[DD-PBE0] InGa2P2Sb [No. 44], uniaxial [010] strain of -0.75%: calculated min. direct gap = 0.546 eV